First-principles data

| Compound | Space group | Case | Method | Result |
|---|---|---|---|---|
| beta-FeP4 | C2/c | - | AMSET without the carriers' screening of phonons (r2SCAN's bands fitted to HSE06's, with spin-orbit coupling) | hole mobility at 600 K (AMSET) 62 cm²/Vs; AMSET power factor S²σ at optimal hole doping at 600 K 55.5 μW/(cm K²); Seebeck coefficient calculated with AMSET at 600 K and a hole concentration of 10¹⁹ cm⁻³ 468 uV/K; p-type zT_max at 600 K for an assumed κ_lat 1.70; AMSET hole mobility along the second-best axis at 600 K 29 cm²/Vs; inverse hole lifetime due to polar phonons in the impurity-free crystal at 600 K 30.5 per ps |
| CuGaTeSe | Cc | temperature: 600, bands: hse06, carriers: holes, doping: 19 | AMSET without the carriers' screening of phonons (r2SCAN's bands fitted to HSE06's, with spin-orbit coupling) | hole mobility at 600 K (AMSET) 61 cm²/Vs; AMSET hole mobility along the second-best axis at 600 K 56 cm²/Vs; fraction of hole scattering due to polar phonons in the pure crystal at 600 K 93 %; inverse hole lifetime due to polar phonons in the impurity-free crystal at 600 K 45.2 per ps; hole mobility at p = 10¹⁹ cm⁻³ and 600 K (AMSET) 45 cm²/Vs; p-type conductivity at p = 10¹⁹ cm⁻³ and 600 K (AMSET) 71 S/cm |